r2SCAN meta-GGA gives Fe5Ni6Ge (C2/m) a DOS near EF (about ±0.4 eV) of 0.599 states/eV per atom, a spin polarization around the Fermi energy of -49.76 % and a maximum local spin moment of 3.023 Bohr magnetons.
r2SCAN meta-GGA gives Rb4CuF7 (C2/m) an electron density-of-states effective mass of 8.3 mₑ, an effective DOS Nc (T = 300 K) of 6e+20 cm^-3, a separation between the lowest conduction band and the next one of the same spin of 1.06 eV, a DOS effective mass m*_DOS (holes) of 43 mₑ, an effective density of states in the valence band at 300 K of 7.1e+21 cm^-3 and an E(VB) − E(VB−1) in the spin channel of the valence-band maximum of 0.00 eV.
r2SCAN+U predicts that BaMnFeF7(10-2) surface (P21/c) (F-terminated, with F, F and F beneath) has a mean tensile surface stress (τ11 + τ22)/2 of 0.7 N/m.
HSE06 hybrid DFT gives MoRhCu2 (P4/mmm) (remark: doubtful: it relaxed to a cell whose proportions differ from the given one's by over 8%) a wavenumber of the lowest-lying optical phonon at the Brillouin zone centre (negative if imaginary) of 112.3 cm-1.
r2SCAN+U gives Co5SbO8 (C2/c) a shear modulus G of 61.7 GPa, an E-modulus of 165 GPa, a Poisson ratio of 0.33, a theoretical density of 5.81 g/cm^3, an incompressibility K of 165 GPa and a universal anisotropy of 0.65.
r2SCAN+rVV10 predicts that K3V5O14 (P-1) has a ΔHf of -2.55 eV per atom.
LAK predicts that L12 TaCo3 (+0.8% biaxial strain in the (111) plane) has a DOS near EF (about ±0.2 eV) of 0.639 states/eV per atom, a Fermi-surface average of vF of 2.849 10⁵ m/s, a strain energy of 2.627 meV/atom and an average in-plane stress (σxx + σyy)/2 (tensile > 0) of 4.300 GPa.
r2SCAN meta-GGA predicts that alpha-Ti (P63/mmc) (at 300 K) has a frequency ω at which the normalized cumulative κL reaches 50% of 152 cm-1 and a frequency ω at which the normalized cumulative κL reaches 90% of 216 cm-1.
r2SCAN with spin–orbit coupling gives Y2VO4(PO4) (I-4m2) a valence-band spin splitting of 0.00 meV and a spin splitting ΔCB of 0.00 meV.
SevenNet-0+D3(BJ) (machine-learned potential) gives NbS2H (R3m) a Hill-averaged shear modulus GH of 19.94 GPa, a modulus of elasticity (Hill average) of 55.59 GPa, an elastic tensor component C11 of 266.8 GPa, an elastic tensor component C12 of 218.8 GPa, an elastic tensor component C13 of 14.23 GPa and an elastic tensor component C33 of 62.24 GPa.
r2SCAN meta-GGA gives the (10-14) surface of InAlO3 (R3c) (remark: may be polar) an E_surf of 1.79 J m⁻².
DFT-LDA gives ScInCl4Br2 (C2) a volume of 25.7 Å³ per atom.
PBE0 predicts that alpha-MnS (Fm-3m) (on the r2SCAN structure) has a calculated Eg of 3.59 eV.
r2SCAN meta-GGA predicts that AgMg2WO6 (P1) has an electron density-of-states effective mass of 2.4 mₑ, an effective DOS Nc (T = 300 K) of 9.6e+19 cm^-3, a separation between the lowest conduction band and the next one of the same spin of 2.56 eV, an energy of the opposite-spin conduction band minimum above the CBM of 2.53 eV, a hole effective mass of 2.1 mₑ and a DOS effective mass m*_DOS (holes) of 1.7 mₑ.
r2SCAN meta-GGA predicts that a-HfO2 with a Pb metal gate (remark: a learned potential made the glass) has an electrode work function (WF) after interface cleavage of 3.85 eV and a W_sep (unrelaxed) of 0.238 J m⁻².
r2SCAN+rVV10 predicts that La4Ni4Bi3Sb5 (P-4m2) has a 5d-projected local density of states at the Fermi level per eV per lanthanum atom of 0.56, a 4f-projected local density of states at the Fermi level per eV per lanthanum atom of 0.10, a 3d-projected local density of states at the Fermi level per eV per nickel atom of 0.93, a 6s-projected local density of states at the Fermi level per eV per bismuth atom of 0.035, a 6p-projected local density of states at the Fermi level per eV per bismuth atom of 0.35 and a 5s-projected local density of states at the Fermi level per eV per antimony atom of 0.017.
r2SCAN meta-GGA gives Ca2Pt3ZnAl4 (P-4m2) a shear modulus G of 26.5 GPa, an E-modulus of 73.1 GPa, a Poisson ratio of 0.38, a theoretical density of 7.43 g/cm^3, an incompressibility K of 99.7 GPa and a universal anisotropy of 0.31.
r2SCAN meta-GGA gives Ca2FeCrO5 (Pnma) a Néel temperature TN of 339 K, a mean-field transition temperature TMF of 651 K, a Weiss temperature θW of -659 K, a spin-wave bandwidth of 86 meV, a maximum spin wave speed c_max of 30 km s⁻¹ and a slowest spin-wave velocity vsw of 20 km s⁻¹.
r2SCAN with HSE06 band edges predicts that O on P's site in Mg3P2 (Ia-3) (site 24d at 0.27 0 0.25) has a 300 K emission peak width (FWHM) for capture of a VBM hole by the 0 charge state of 0.46 eV.
r2SCAN+rVV10 gives Tl3CeAc2Te6 (C2/m) a volume of 38.7 Å³ per atom.
r2SCAN with HSE06 band edges gives an oxygen vacancy (V_{O}) in SrGeO3 (P-1) (site 2i at 0.04 0.41 0.4, in the growth that favours it most) (remark: further charges may be stable) a formation energy with the Fermi level at midgap of 0.39 eV.
r2SCAN+rVV10 predicts that La6SbAs2P3 (C2/m) has a K0 of 71 GPa.
r2SCAN+U gives Pb3Mn2PaO9 (P-3m1) a ΔHf of -2.12 eV per atom.
WC gives V2MoNi (P4/mmm) (at 3 GPa) a DOS near EF (about ±0.2 eV) of 1.268 states/eV per atom.
r2SCAN meta-GGA predicts that LaAg8Al4 (I4/mmm) has a ΔHf of -0.22 eV per atom.
HSE06 hybrid DFT gives a (001) film of Y3Ag8 (about 11 Å thick ({210} on the underlying cubic axes)) a calculated Eg of 0.00 eV.
r2SCAN meta-GGA predicts that C15 LaMg2 (Fd-3m) has an electron–phonon coupling constant λ of 0.55, a proportion of the total e-ph coupling strength λ carried by the three lowest-lying branches of 49 %, a Tc of 0.97 K, a superconducting Tc from anisotropic theory of 1.0 K, a superconducting transition temperature from the McMillan formula of 1.1 K and a Tc (Allen-Dynes) of 1.1 K. In the lab, it shows a superconducting temperature of 1.05 K (C15).
r2SCAN meta-GGA predicts that a neutral aluminum vacancy (V_{Al}) in SrAcAl3O7 (Cmm2) (site 4e at 0 0.14 0.53, Al-rich) has a formation energy E_f of 11.80 eV.
r2SCAN meta-GGA gives CaAl2Se2S2 (Cccm) a highest polar longitudinal optical phonon frequency of 487 cm-1.
r2SCAN meta-GGA predicts that CoMn2RuN4 (P1) has a 2p-projected electron count per N site in the occupied bands of 4.1 and a centroid of the occupied N 2p PDOS (EF = 0) of -5.61 eV.
HSE06 hybrid DFT gives AgIn2SbTe2(010) surface (Cmc21) (11.8 Å film) an E_surf of 0.19 J m⁻².
HSE06 hybrid DFT predicts that K2Cd2F7 (Cmmm) has a highest F on-site moment magnitude within atom-centered spheres of 0.23 Bohr magnetons.